DFT results

CsAtCl2 [R-3m]
functional: r2SCAN+rVV10
splitting of the top two valence bands: 0.34 eV

CeRb2Sb2O6 [C2/m]
functional: r2SCAN+rVV10
splitting of the top two valence bands: 0.20 eV

C30H30Er2N2O16 [P-1]
functional: r2SCAN+rVV10
splitting of the top two valence bands: 0.01 eV

In2ZnTe3S [P1]
functional: r2SCAN+rVV10
splitting of the top two valence bands: 0.02 eV

silicon (Si) [P21/m]
functional: r2SCAN
splitting of the top two valence bands: 0.00 eV

Ce2Te7O17Br2 [P2/c]
functional: r2SCAN
splitting of the top two valence bands: 0.00 eV

TiRbCsSe2S [C2/m]
functional: r2SCAN+rVV10
splitting of the top two valence bands: 0.00 eV

barium zinc oxysulfide (BaZnOS) [Pca21]
functional: r2SCAN
splitting of the top two valence bands: 0.00 eV

MnLaBaN4 [P21/m]
functional: r2SCAN
splitting of the top two valence bands: 0.00 eV

Zn2CdK2Te4 [C2/m]
functional: r2SCAN+rVV10
splitting of the top two valence bands: 0.42 eV

SnCa2S3 [Immm]
functional: r2SCAN
splitting of the top two valence bands: 1.98 eV

AuNa5Se12 [P21]
functional: r2SCAN+rVV10
splitting of the top two valence bands: 0.00 eV

BaZr4As6O24 [R-3]
functional: r2SCAN
splitting of the top two valence bands: 0.00 eV

Sn2GeTe3 [Pm]
functional: r2SCAN+rVV10
splitting of the top two valence bands: 0.41 eV

Tl3Pm2YSe6 [C2/m]
functional: r2SCAN+rVV10
splitting of the top two valence bands: 1.03 eV

K2Au(HF2)F4 [P-1]
functional: r2SCAN
splitting of the top two valence bands: 0.03 eV

K2NaRhCl6 [P-3m1]
functional: r2SCAN+rVV10
splitting of the top two valence bands: 0.00 eV

L21 AlNbFe2
functional: r2SCAN
splitting of the top two valence bands: 0.00 eV

CaMg3Si3O10 [P-1]
functional: r2SCAN
splitting of the top two valence bands: 0.00 eV

ScCu2YTe4 [P2/m]
functional: r2SCAN+rVV10
splitting of the top two valence bands: 0.08 eV

Ru2SeS3 [P21]
functional: r2SCAN
splitting of the top two valence bands: 0.00 eV

Y3PO3 [C2/m]
functional: r2SCAN
splitting of the top two valence bands: 0.04 eV

tolovkite (IrSbS) [P213]
functional: r2SCAN
splitting of the top two valence bands: 0.05 eV

TaCa2Li3O6 [C2/m]
functional: r2SCAN
splitting of the top two valence bands: 0.03 eV